First-principles data

Mg3Pt in No. 221 by DFT (PBEsol) → volume of the unit cell (4 atoms) 70.00 Å³, volume per atom 17.50 Å³